Task: estimate the r²SCAN+rVV10 result for C<sub>13</sub>H<sub>13</sub>ClN<sub>2</sub>O in No. 2.
Answer: unit cell volume (Z = 2) 566.4 Å³

Q: What does DFT-r2SCAN give for Li2Al2TiSi3O12 in P21?
A: The volume of the unit cell (Z = 2) is 546.0 Å³.

Q: What does DFT-r2SCAN give for MgH<sub>4</sub>C<sub>4</sub>O<sub>6</sub> in No. 15?
A: The unit cell volume is 568.8 Å³ and the number of formula units Z is 4.

Task: estimate the vdW-DF3-opt2 result for GeIrSe<sub>3</sub> in No. 148.
Answer: conventional cell volume (hexagonal axes) 651.3 Å³ and number of formula units Z 6